According to SevenNet-0 (machine-learned potential), rhombohedral O5Sn4Zn (R-3m, No. 166) has a unit cell volume (hexagonal axes) of 454.0 Å³, a number of formula units Z of 3 and a volume per atom of 15.13 Å³.
According to r2SCAN, tetragonal AuTi3Zn2 (P4mm, No. 99) has a unit cell volume of 95.24 Å³ and a number of formula units Z of 1.
According to r²SCAN+rVV10, triclinic AgBr6Sr (P-1, No. 2) has a volume of the unit cell (8 atoms) of 268.6 Å³.
At the HSE06 level, cubic CoMn (Pm-3m, No. 221) (remark: doubtful) shows a unit-cell volume of 28.11 Å³, a number of formula units Z of 1 and a volume per atom of 14.05 Å³.